Simulation summary

[DFT-r2SCAN] EuTm2O4 (Pnma): B0 = 134 GPa